Computed values

formula, symmetry, functional, local magnetic moment on Cu [μB]
C₇H₄CuN₄O₃, #2, r²SCAN+rVV10, 0.72